{"compound": "CaAuO2", "space_group": "C2/m", "method": "r2SCAN", "magnetic moment [μB/formula unit]": 0.00}
{"compound": "NdRhGe2", "space_group": "Cmcm, No. 63", "method": "r2SCAN", "remark": "4f moments left out", "magnetic moment [μB/formula unit]": 0.00}
{"compound": "Mn3As4", "space_group": "C2/m, No. 12", "method": "r2SCAN", "magnetic moment [μB/formula unit]": 9.22}
{"compound": "CoCrO3", "space_group": "R3c", "method": "r²SCAN+rVV10", "magnetic moment [μB/formula unit]": 3.0}
{"compound": "Ba3O2Br", "space_group": "P21/m, No. 11", "method": "r2SCAN", "magnetic moment [μB/formula unit]": 0.00}
{"compound": "CrSbO4", "space_group": "Cmmm", "method": "HSE06", "remark": "other calculations of this phase find no net moment", "magnetic moment [μB/formula unit]": 3.0}
{"compound": "NdSb5O12", "space_group": "R-3m", "method": "r2SCAN", "remark": "4f moments left out", "magnetic moment [μB/formula unit]": 0.00}
{"compound": "Sc2GaTe", "space_group": "I41/amd, No. 141", "method": "r2SCAN", "magnetic moment [μB/formula unit]": 0.00}